intermetallic Li5Hg2Bi5 [P4mm] | r2SCAN+rVV10, for the best-conducting or the mean polarisation | energy of the lowest plasmon for the best-conducting or the mean polarisation: 12.32 eV
barium zinc germanide BaZnGe3 [I-4m2], wavelength: 800, thickness: 10 | PBEsol, for the best-conducting or the mean polarisation | energy of the lowest plasmon for the best-conducting or the mean polarisation: 12.28 eV
intermetallic ScSn3 [Cmcm] | r2SCAN, for the best-conducting or the mean polarisation | energy of the lowest plasmon for the best-conducting or the mean polarisation: 14.32 eV
intermetallic Na2PbBi [Fm-3m] | r2SCAN+rVV10, for the best-conducting or the mean polarisation | energy of the lowest plasmon for the best-conducting or the mean polarisation: 4.02 eV